Computed values

Q: What does r²SCAN give for Ca2TiTaN4 (P2/m)?
A: The number of 3d electrons per titanium atom in filled states is 2.3, the normalized first moment of the occupied Ti 3d projected density of states about EF is -4.06 eV, the number of 5d electrons per tantalum atom in filled states is 2.8, the normalized first moment of the occupied Ta 5d projected density of states about EF is -5.04 eV, the number of 2p electrons per nitrogen atom in filled states is 4.4 and the normalized first moment of the occupied N 2p projected density of states about EF is -4.28 eV.

Q: What does r²SCAN give for tetragonal La3 Pd4 Pt2 Si6 (#99)?
A: The number of 5d electrons per lanthanum atom in filled states is 2.2, the normalized first moment of the occupied La 5d projected density of states about EF is -2.75 eV, the number of 4f electrons per lanthanum atom in filled states is 0.2, the normalized first moment of the occupied La 4f projected density of states about EF is -2.22 eV, the number of 4d electrons per palladium atom in filled states is 9.2 and the normalized first moment of the occupied Pd 4d projected density of states about EF is -3.84 eV.

Q: What does r²SCAN give for WNiPt6 (I4/mmm)?
A: The number of 5d electrons per tungsten atom in filled states is 4.7, the normalized first moment of the occupied W 5d projected density of states about EF is -4.32 eV, the number of 3d electrons per nickel atom in filled states is 8.8, the normalized first moment of the occupied Ni 3d projected density of states about EF is -2.01 eV, the number of 5d electrons per platinum atom in filled states is 8.9 and the normalized first moment of the occupied Pt 5d projected density of states about EF is -3.73 eV.

Q: What does r²SCAN+rVV10 give for triclinic C9H11N3O2S (#2)?
A: The number of 2p electrons per carbon atom in filled states is 2.6, the band center ε_2p − E_VBM of occupied C states is -5.67 eV, the number of 1s electrons per hydrogen atom in filled states is 0.6, the band center ε_1s − E_VBM of occupied H states is -6.80 eV, the number of 2p electrons per oxygen atom in filled states is 4.6 and the band center ε_2p − E_VBM of occupied O states is -5.39 eV.

Task: estimate the r²SCAN result for NaCa2IO6 (P21/c).
Answer: number of 5p electrons per iodine atom in filled states 1.4, band center ε_5p − E_VBM of occupied I states -5.59 eV, number of 2p electrons per oxygen atom in filled states 5.1 and band center ε_2p − E_VBM of occupied O states -1.86 eV

Q: What does r²SCAN+U give for monoclinic Fe1 Li4 O6 Ta1 (#5)?
A: The number of 3d electrons per iron atom in filled states is 5.7, the band center ε_3d − E_VBM of occupied Fe states is -5.57 eV, the number of 5d electrons per tantalum atom in filled states is 2.4, the band center ε_5d − E_VBM of occupied Ta states is -4.11 eV, the number of 2p electrons per oxygen atom in filled states is 5.1 and the band center ε_2p − E_VBM of occupied O states is -2.52 eV.

Q: What does r²SCAN+rVV10 give for Cs4TeClF (P21/m)?
A: The number of 3p electrons per chlorine atom in filled states is 5.8, the band center ε_3p − E_VBM of occupied Cl states is -3.11 eV, the number of 2p electrons per fluorine atom in filled states is 5.8 and the band center ε_2p − E_VBM of occupied F states is -3.62 eV.

Q: What does r²SCAN+U give for monoclinic Cu3 F9 Rh1 (#9)?
A: The number of 3d electrons per copper atom in filled states is 9.1, the band center ε_3d − E_VBM of occupied Cu states is -4.00 eV, the number of 4d electrons per rhodium atom in filled states is 7.0, the band center ε_4d − E_VBM of occupied Rh states is -1.83 eV, the number of 2p electrons per fluorine atom in filled states is 5.7 and the band center ε_2p − E_VBM of occupied F states is -4.20 eV.